[DFT (r2SCAN)] CaClLiO [#186]: 2p-projected electron count per O site in the occupied bands = 5.5, DOS-weighted average of E − E_VBM over occupied O 2p states = -0.36 eV, 3p-projected electron count per Cl site in the occupied bands = 5.8, DOS-weighted average of E − E_VBM over occupied Cl 3p states = -2.94 eV
[DFT (r2SCAN)] AgMnS₄Zn₂ [#121], substitutional bromine on the sulfur site, on 1 of 16 sublattice sites: density of states N(E) averaged over approximately EF ± 0.4 eV = 0.244 states/eV per atom, spin polarization around the Fermi energy = 98.22 %, total magnetic moment per cell = 17 μB, largest single-site spin moment (m_max) = 4.156 μB